Computed values

The (11-20) face of PtPd<sub>3</sub> (space group P-6m2) (8.2 Å slab) was studied in optB88-vdW, where its calculated band gap E<sub>g</sub> equals 0.00 eV.